Computed values

Q: What does r2SCAN+D4 give for GeAsSe (space group Pnna)?
A: The net magnetisation is 0.00 μB per formula unit.

Q: What does DFT (r2SCAN) give for intermetallic Fe4Pt9Au3 (space group P4/mmm, No. 123) (remark: the magnetic order is undecided)?
A: The net magnetisation is 16.77 μB per formula unit.

Task: estimate the r2SCAN+U result for the magnesium iron chromium oxide Mg14FeCrO16 (space group Pmmm, No. 47).
Answer: net magnetisation 0.00 μB per formula unit

Q: What does DFT (r2SCAN) give for intermetallic V5Co (space group Cmmm, No. 65)?
A: The net magnetisation is 0.2 μB per formula unit.

Q: What does DFT (r2SCAN) give for stannous fluoride (SnF2) (space group Fdd2, No. 43)?
A: The net magnetisation is 0.00 μB per formula unit.

Task: estimate the DFT-PBE result for the rhodium telluride Rh4Te (space group P4/nmm, No. 129).
Answer: net magnetisation 0.00 μB per formula unit

Q: What does DFT (r2SCAN) give for PtSbAs (space group P213, No. 198)?
A: The net magnetisation is 0.00 μB per formula unit.

Q: What does r2SCAN+U give for the sodium neptunium oxide Na3NpO4 (space group Fmmm, No. 69)?
A: The net magnetisation is 0.00 μB per formula unit.